DFT results

LiY₂Si₂ [#127] by r²SCAN, for the best-conducting or the mean polarisation -> energy of the lowest plasmon for the best-conducting or the mean polarisation 14.52 eV